DFT results

Measurements on Al0.2Ga0.8Sb (alloy, F-43m) find a band gap of 0.94 eV (300 K, cast ingot, p-type 8.6e17 to 2.8e18 cm-3, optical). When Ga4AlSb5(100) (I-4, #82) (t_film = 14.5 Å) is calculated with HSE06, the calculated band gap is 1.07 eV. When CuMg2InSe4 (Cm, #8) is calculated with r2SCAN+rVV10, the m*_DOS (electrons) is 0.12 m0, the effective conduction band density of states (300 K) is 1e+18 per cm³, the energy separation to the next conduction band is 1.90 eV, the hole mass is 0.88 m0, the hole DOS mass m_dh is 2.7 m0 and the effective DOS N_v (T = 300 K) is 1.1e+20 per cm³. When Pb2P2S6 (P21/c, #14) is calculated with r2SCAN shifted to the HSE06 gap with spin–orbit coupling, the refractive index along the b axis at 589 nm is 2.98, the 589 nm refractive index along an indicatrix axis inclined at 20° to a is 2.99 and the principal refractive index at 589 nm (axis inclined 14° to c) is 3.05. When CrMnAs (F-43m, #216) is calculated with r2SCAN, the 4p-projected electron count per As site in the occupied bands is 4.1 and the band center ε_4p − E_F of occupied As states is -3.90 eV. We ran r2SCAN+rVV10 on YCu5(0001) (P6/mmm)/lead sulfide (111) (Fm-3m) (remark: this method failed a lab check: work of separation) and found that its ideal work of separation is 1.59 J/m2. We ran SevenNet-0 (machine-learned potential) on rhombohedral BaTiO3 and found that its lowest optical phonon frequency at Γ (imaginary shown as negative) is 143.3 cm^-1. We ran PET-OMAD-S (machine-learned potential) on Rb2SnHg2Te4 (C2/m, #12) and found that its E_f is -0.50 eV atom⁻¹. When a Cl substitutional on O (ClO) in Bi3InO6 (R-3, #148) (Wyckoff site 18f, x = 0.06, y = 0.2, z = 0.39, optimal growth conditions for forming this defect) is calculated with r2SCAN with HSE06 band edges (remark: further charges may be stable), the formation energy E_f of the defect with charge +1 for a Fermi level at the top of the valence band is -0.23 eV and the formation energy E_f of the defect with charge -1 for a Fermi level at the top of the valence band is 4.86 eV. When Ho4OsBr4 (C2/c, #15) is calculated with r2SCAN+rVV10 (remark: 4f levels left out), the energy above hull (E_hull) is 0.0 meV/atom, the calculated density is 7.82 g/cc and the heat of formation with spin-orbit effects included is -1.487 eV atom⁻¹. When NaPuWMoO8 (I-4, #82) is calculated with r2SCAN+U, the net magnetic moment μ is 0.42 μB/atom. When Ba2Sb2AsP3 (P1) is calculated with r2SCAN, the E_f is -0.72 eV atom⁻¹. We ran r2SCAN+rVV10 shifted to the HSE06 gap on NpB2O6 (C2, #5) and found that its energy at which direct absorption first reaches 1 per micrometre is 5.05 eV, its calculated onset energy in excess of the band gap E_g is 1.41 eV, its energy at which direct absorption first reaches 10 per micrometre is 5.27 eV, its α_dir(589 nm) is 0.00 per μm and its maximum theoretical PV efficiency for a 0.5-micrometer-thick absorber (direct absorption only) is 0.0 %.